{"formula": "indium monoselenide (0001) (P63/mmc)/cubic lead sulfide (111) heterojunction", "xc": "r²SCAN+rVV10 with HSE06 band edges", "valence band lineup (InSe measured from PbS) [eV]": -1.16}